DFT-r2SCAN gives Y4AgZn3 (P4/mmm) an average Bader charge of Y of 1.51 e, an average Bader charge of Ag of -1.58 e and an average Bader charge of Zn of -1.49 e. DFT-r2SCAN gives AlBNP (Pmc21) (+3% biaxial strain in the (100) plane) a calculated VBM–CBM gap of 0.93 eV. r2SCAN+U+rVV10 gives CuReO4 (P2_1/c) a calculated VBM–CBM gap of 0.90 eV. r2SCAN+rVV10 predicts that C14H18N12O8Zn (P-1) has a closest O–H contact distance of 0.97 Å, a closest C–H contact distance of 1.08 Å, a closest C–O contact distance of 1.25 Å, a closest N–N contact distance of 1.31 Å, a closest C–N contact distance of 1.33 Å and a closest Zn–O contact distance of 2.07 Å. r2SCAN+rVV10 predicts that RbGeClF2 (P2_1/m) has a fluorine electric field gradient (Vzz) of 10.5 ×10²¹ V/m² and an EFG asymmetry (F) of 0.04. DFT-r2SCAN predicts that FeCoNiIr (Pmmm) has a spectral reflectance R(λ) at 450 nm of 60 %, a spectral reflectance R(λ) at 550 nm of 66 %, a spectral reflectance R(λ) at 633 nm of 66 % and a spectral reflectance R(λ) at 650 nm of 66 %. r2SCAN+rVV10 with HSE06 band edges predicts that O on Te's site in K2Te3 (Pnma) (site 4c at 0.24 0.25 0.79, in the growth that favours it most) (remark: further charges may be stable) has a defect formation energy ΔHD,q (q = +1, EF = EV) of 1.01 eV, a defect formation energy ΔHD,q (q = 0, EF = EV) of 1.28 eV and a defect formation energy ΔHD,q (q = -2, EF = EV) of 3.15 eV. MS0 gives Lu substituting for Sr (10-fold site) in Sr3V2O8 (R-3m) (1 in 6) (remark: doubtful: it includes the strain energy of another functional's geometry) a substitution energy E_sub of 1.11 eV. r2SCAN+U gives LiCoInF6 (P4_2nm) an E_above_hull of 7 meV/atom and a ρ_calc of 4.54 g/cm3. DFT-HSE06 gives Fr6BaF8 (Fm-3m) a calculated VBM–CBM gap of 6.29 eV. PBEsol+DMFT at 600 K with a fixed double counting predicts that L12 Fe3Ge has a minimum of the magnetic-ion character at the VBM and at the CBM (DMFT, 0 if gapless or if the gap is set by a wide band) of 0.00 % and an average long-lived magnetic moment of the Fe atoms from DMFT of 1.72 μ_B. PBEsol+DMFT gives TaMnIr6 (P4/mmm) a largest local d moment surviving at long times in the paramagnet of 3.114 μ_B and a largest instantaneous d-electron local moment of 3.417 μ_B.